Simulation summary

Within MS-PBEl, RuPt (#129) is found to have a unit-cell volume of 56.64 Å³ and a number of formula units Z of 2.
Within DFT-r2SCAN, Ca$_2$FeF$_6$ (#71) is found to have a unit-cell volume of 224.5 Å³, a number of formula units Z of 2 and a volume per atom of 12.47 Å³.
Within PET-OMat-S (machine-learned potential), Mo2NbCN2 (P3m1) is found to have a unit-cell volume (6 atoms) of 63.63 Å³ and a volume per atom of 10.61 Å³.
Within PET-OMat-S (machine-learned potential), RuSi2 (I4/mcm) is found to have a unit-cell volume (12 atoms) of 169.8 Å³.
Fe$_2$BiSbO$_8$ (#71) was studied in DFT-PBEsol (remark: not the ground state; doubtful), where its unit-cell volume (Z = 2) equals 268.4 Å³ and its volume per atom equals 11.19 Å³.
YAlN$_2$ (#156) was studied in DFT-PBE, where its unit-cell volume equals 173.0 Å³ and its number of formula units Z equals 3.
Within PBE+D3(BJ), WTaSeTe3 (P3m1) is found to have a unit-cell volume of 142.9 Å³ and a number of formula units Z of 1.
Within RPBE, ordered Al$_{0.25}$Ga$_{0.75}$N (#6) is found to have a unit-cell volume (8 atoms) of 94.16 Å³.
InB$_3$P$_3$As (#8) was studied in PET-OMat-S (machine-learned potential), where its unit-cell volume equals 249.1 Å³ and its number of formula units Z equals 2.
Within DFT-r2SCAN, Mn$_2$Co$_4$Ga (#38) is found to have a unit-cell volume (Z = 4) of 326.2 Å³ and a volume per atom of 11.65 Å³.
CsLaS2O8 (P-3m1) was studied in DFT-PBEsol, where its unit-cell volume (12 atoms) equals 237.3 Å³.
Tl2EuP4O12 (I-4) was studied in DFT-r2SCAN, where its unit-cell volume equals 587.9 Å³ and its number of formula units Z equals 2.
Within DFT-r2SCAN, KNaTaWO6 (R3m) is found to have a unit-cell volume (hexagonal axes, Z = 6) of 729.6 Å³.
Ca$_3$Zr$_2$S$_4$Te$_3$ (#107) was studied in DFT-PBE, where its unit-cell volume (24 atoms) equals 709.6 Å³ and its volume per atom equals 29.57 Å³.
Within PET-OMat-S (machine-learned potential), Rh$_3$NiAl$_6$ (#156) is found to have a unit-cell volume (Z = 1) of 151.9 Å³ and a volume per atom of 15.19 Å³.
Within DFT-PBEsol, Sr$_3$Lu$_4$O$_9$ (#146) is found to have a unit-cell volume (hexagonal axes, 48 atoms) of 728.6 Å³.
Ba6Ge2Bi (Immm) was studied in DFT-r2SCAN, where its unit-cell volume equals 1526 Å³ and its number of formula units Z equals 4.
Within optB88-vdW, Y2NiZn3 (Pmm2) is found to have a unit-cell volume of 112.4 Å³ and a number of atoms in the cell of 6.
Mg$_4$SnS$_3$Te$_2$ (#8) was studied in SevenNet-0 (machine-learned potential), where its unit-cell volume (Z = 2) equals 452.7 Å³.
L10 FePt (P4/mmm) was studied in r2SCAN+rVV10, where its unit-cell volume (2 atoms) equals 27.50 Å³ and its volume per atom equals 13.75 Å³.
In$_2$Ga$_3$P$_4$Sb (#160) was studied in DFT-r2SCAN, where its unit-cell volume (hexagonal axes) equals 723.8 Å³ and its number of formula units Z equals 3.
CaIrCoSi$_2$ (#119) was studied in vdW-DF3-opt2, where its unit-cell volume (Z = 2) equals 157.7 Å³ and its volume per atom equals 15.77 Å³.
Mg$_3$Pb (#194) was studied in DFT-PBEsol, where its unit-cell volume equals 186.1 Å³, its number of formula units Z equals 2 and its volume per atom equals 23.27 Å³.
GeSSe (#3) was studied in rev-vdW-DF2 (remark: doubtful: it relaxed to a cell whose proportions differ from the given one's by over 8%), where its unit-cell volume (3 atoms) equals 73.01 Å³.
TiLi (P4/nmm) was studied in DFT-PBEsol, where its unit-cell volume equals 71.93 Å³, its number of atoms in the cell equals 4 and its volume per atom equals 17.98 Å³.
Within DFT-r2SCAN, sulvanite-type copper tantalum selenide is found to have a unit-cell volume of 182.1 Å³ and a number of atoms in the cell of 8.
Within DFT-r2SCAN, Sr$_2$Mg$_{11}$Cd$_6$ (#166) is found to have a unit-cell volume (hexagonal axes) of 1383 Å³ and a number of atoms in the cell of 57.
sodium orthoborate (Na$_3$BO$_3$) (#44) was studied in DFT-r2SCAN, where its unit-cell volume equals 172.9 Å³ and its number of atoms in the cell equals 14.
MgSiTe₅ (I-4, #82) was studied in r2SCAN+rVV10, where its unit-cell volume (Z = 2) equals 448.0 Å³.
Co$_5$CuGa$_4$ (#123) was studied in DFT-PBEsol, where its unit-cell volume (10 atoms) equals 113.1 Å³.
Within DFT-r2SCAN, Ni4H5 (R-3m) is found to have a unit-cell volume (hexagonal axes) of 161.5 Å³ and a number of formula units Z of 3.
Within PET-MAD-S 1.6 (machine-learned potential), RbHgBr$_3$ (#221) is found to have a unit-cell volume of 172.4 Å³ and a number of formula units Z of 1.